Crystal	Symmetry	Case	Functional	Remark	Result
tetragonal SiS2	No. 122	Au_Si, 1 in 8	mTASK	-	net spin magnetization integrated over the cell 0.996 μB; largest local magnetic moment (spin contribution) 0.148 μB
ZrRhBi	F-43m	-	GGA-PBEsol	doubtful	ε_∞ (isotropic average) 18.84; lattice thermal conductivity at 300 K, averaged over x, y and z 13.32 W/(m·K); average lattice thermal conductivity of the isotopically pure crystal at 300 K 13.47 W/(m·K); zero-frequency electronic refractive index (directional average) 4.340
film of Na(100) (Im-3m) on Li2AgSb(100) (F-43m)	-	-	r2SCAN+rVV10	this method failed a lab check: work of separation	work per unit area to separate the interface into two free surfaces 0.674 J m⁻²
Ga1 Hf2 Sb3	No. 115	-	r²SCAN	-	bulk elastic modulus 101 GPa
Ge4 Ir3 Ni1	No. 6	-	r²SCAN	-	atomic volume 15.1 Å^3/atom
amorphous SiO2-TiO2-Na2O (molar ratio 84.5:12.4:3.1)	-	-	r2SCAN with HSE06's shift	a learned potential made the glass	calculated E_g (Tauc) 5.048 eV; refractive index (633 nm) 1.532
SrAgCu	I-4m2	(100) surface, 8.5 Å film	r²SCAN	-	average nearest-neighbour interatomic distance 2.716 Å; distance between the top and bottom atomic planes of the slab 6.657 Å; smallest interatomic separation 2.360 Å
sapphire (Al2O3)	-	(Ge_Al–F_O) defect complex	HSE	some electrons of F_O–Ge_Al(-4) may be the host's own; shallow levels aren't counted	lowest stable q -4 e